BaIrSn [P21/c] by r²SCAN -> reflectance at a wavelength of 450 nm 41 %, reflectance at a wavelength of 550 nm 40 %, reflectance at a wavelength of 633 nm 45 %, reflectance at a wavelength of 650 nm 46 %
Ni8SiAs2 [C2/m] by r²SCAN -> reflectance at a wavelength of 450 nm 44 %, reflectance at a wavelength of 550 nm 54 %, reflectance at a wavelength of 633 nm 57 %, reflectance at a wavelength of 650 nm 58 %
cubic AgAuZnGa [F-43m] by r²SCAN -> reflectance at a wavelength of 450 nm 71 %, reflectance at a wavelength of 550 nm 72 %, reflectance at a wavelength of 633 nm 72 %, reflectance at a wavelength of 650 nm 72 %
tetragonal SrAu2InGa [I-4m2] by r²SCAN -> reflectance at a wavelength of 450 nm 60 %, reflectance at a wavelength of 550 nm 71 %, reflectance at a wavelength of 633 nm 71 %, reflectance at a wavelength of 650 nm 70 %
tetragonal SrMgNiGe2 [I-4m2] by r²SCAN -> reflectance at a wavelength of 450 nm 48 %, reflectance at a wavelength of 550 nm 51 %, reflectance at a wavelength of 633 nm 42 %, reflectance at a wavelength of 650 nm 42 %
Mo2Rh3Zn [P4/mmm] by r²SCAN -> reflectance at a wavelength of 450 nm 65 %, reflectance at a wavelength of 550 nm 64 %, reflectance at a wavelength of 633 nm 64 %, reflectance at a wavelength of 650 nm 64 %
tetragonal Zr5CuZn4 [P4/mmm] by r²SCAN -> reflectance at a wavelength of 450 nm 52 %, reflectance at a wavelength of 550 nm 55 %, reflectance at a wavelength of 633 nm 55 %, reflectance at a wavelength of 650 nm 54 %
orthorhombic BaPdAs2 [Cmcm] by r²SCAN -> reflectance at a wavelength of 450 nm 34 %, reflectance at a wavelength of 550 nm 42 %, reflectance at a wavelength of 633 nm 53 %, reflectance at a wavelength of 650 nm 54 %
tetragonal TiFeAs [P4/nmm] by r²SCAN -> reflectance at a wavelength of 450 nm 51 %, reflectance at a wavelength of 550 nm 55 %, reflectance at a wavelength of 633 nm 59 %, reflectance at a wavelength of 650 nm 60 %
LaMgNiAl [Cmc21] by r²SCAN -> reflectance at a wavelength of 450 nm 57 %, reflectance at a wavelength of 550 nm 57 %, reflectance at a wavelength of 633 nm 56 %, reflectance at a wavelength of 650 nm 56 %
ScNiAuIn [F-43m] by r²SCAN -> reflectance at a wavelength of 450 nm 39 %, reflectance at a wavelength of 550 nm 45 %, reflectance at a wavelength of 633 nm 54 %, reflectance at a wavelength of 650 nm 56 %
cubic Ti3Ta3N [Fd-3m] by r²SCAN -> reflectance at a wavelength of 450 nm 57 %, reflectance at a wavelength of 550 nm 59 %, reflectance at a wavelength of 633 nm 58 %, reflectance at a wavelength of 650 nm 57 %
monoclinic Zr4N3 [C2/m] by r²SCAN -> reflectance at a wavelength of 450 nm 43 %, reflectance at a wavelength of 550 nm 48 %, reflectance at a wavelength of 633 nm 53 %, reflectance at a wavelength of 650 nm 53 %
Nb4B3C2 [Cmcm] by r²SCAN -> reflectance at a wavelength of 450 nm 57 %, reflectance at a wavelength of 550 nm 64 %, reflectance at a wavelength of 633 nm 58 %, reflectance at a wavelength of 650 nm 58 %
orthorhombic Sr2AuSn6 [Amm2] by r²SCAN -> reflectance at a wavelength of 450 nm 54 %, reflectance at a wavelength of 550 nm 60 %, reflectance at a wavelength of 633 nm 64 %, reflectance at a wavelength of 650 nm 64 %
orthorhombic ZnGaAl4 [Cmcm] by r²SCAN -> reflectance at a wavelength of 450 nm 88 %, reflectance at a wavelength of 550 nm 85 %, reflectance at a wavelength of 633 nm 85 %, reflectance at a wavelength of 650 nm 85 %
orthorhombic Sc2SiSb [Cmcm] by r²SCAN -> reflectance at a wavelength of 450 nm 44 %, reflectance at a wavelength of 550 nm 48 %, reflectance at a wavelength of 633 nm 45 %, reflectance at a wavelength of 650 nm 45 %
BaZnGe [P63/mmc] by r²SCAN -> reflectance at a wavelength of 450 nm 34 %, reflectance at a wavelength of 550 nm 38 %, reflectance at a wavelength of 633 nm 47 %, reflectance at a wavelength of 650 nm 47 %
monoclinic Cu2Ag5Zn4 [C2/m] by r²SCAN -> reflectance at a wavelength of 450 nm 65 %, reflectance at a wavelength of 550 nm 79 %, reflectance at a wavelength of 633 nm 83 %, reflectance at a wavelength of 650 nm 84 %
rhombohedral NbV2Mo2 [R-3m] by r²SCAN -> reflectance at a wavelength of 450 nm 57 %, reflectance at a wavelength of 550 nm 61 %, reflectance at a wavelength of 633 nm 63 %, reflectance at a wavelength of 650 nm 63 %
tetragonal La2Rh4ZnGa3 [P-4m2] by r²SCAN -> reflectance at a wavelength of 450 nm 55 %, reflectance at a wavelength of 550 nm 58 %, reflectance at a wavelength of 633 nm 53 %, reflectance at a wavelength of 650 nm 53 %
hexagonal ZrBeGe [P6_3/mmc] by r²SCAN -> reflectance at a wavelength of 450 nm 47 %, reflectance at a wavelength of 550 nm 51 %, reflectance at a wavelength of 633 nm 52 %, reflectance at a wavelength of 650 nm 52 %
orthorhombic La3Pd2Zn9 [Immm] by r²SCAN -> reflectance at a wavelength of 450 nm 58 %, reflectance at a wavelength of 550 nm 59 %, reflectance at a wavelength of 633 nm 63 %, reflectance at a wavelength of 650 nm 63 %
tetragonal Sc4TiN5 [I4/mmm] by r²SCAN -> reflectance at a wavelength of 450 nm 30 %, reflectance at a wavelength of 550 nm 28 %, reflectance at a wavelength of 633 nm 20 %, reflectance at a wavelength of 650 nm 19 %